Simulation summary

In the lab, unstrained Au3Cu (ordered L1_2, Pm-3m) shows a band gap of 0 eV (metallic, no gap). Calculations on L12 Au3Cu (-2% biaxial strain parallel to (111)) with r²SCAN yield a theoretical band gap of 0.00 eV.
With r²SCAN, we obtain for monoclinic FrO4Rb (C2/m, #12) an electron mass (at 4° from [10−1]) of 1.8 m_e, an electron mass (along b) of 3.0 m_e and an electron mass (at 5° from [101]) of 4.8 m_e.
Calculations on a-Ta–Sc–Hf–O (23.3 at.% Ta, 4.8 at.% Sc, 2.1 at.% Hf and 69.7 at.% O) with r2SCAN+rVV10 (remark: a learned potential made the glass) yield a density of 7.455 g/cm³, a Young's modulus of 108.908 GPa, a mean coordination of the cations of 5.844, a mean bond length of 2.001 Å and a formation energy of -3.179 eV/atom.
With r2SCAN+rVV10 with HSE06 band edges, we obtain for substitutional Sb on the Te site in hexagonal MoTe2 (P-6m2, #187) (Wyck. 2h, x/a = 1/3, y/b = 2/3, z/c = 0.08) (remark: further charges may be stable) a transition level above valence band (0/-1) of 0.13 eV and a transition level below conduction band (0/-1) of 1.14 eV.